Simulation summary

| Crystal | Space group | Functional | Result |
|---|---|---|---|
| barium beryllium selenide (BaBeSe2) | C2/c, #15 | PBE | volume of the unit cell 414.9 Å³; number of formula units Z 4; volume per atom 25.93 Å³ |
| Ba2Ag2CS | P-6m2, #187 | PET-OMAD-S (machine-learned potential) | volume of the unit cell 138.3 Å³; number of atoms in the cell 6 |
| Ba2ZnOsO6 | Fm-3m | MACE-MPA-0 (machine-learned potential) | volume of the unit cell (Z = 4) 557.3 Å³ |
| carbon (C) | Fd-3m, #227 | PBE | volume of the unit cell (8 atoms) 46.32 Å³ |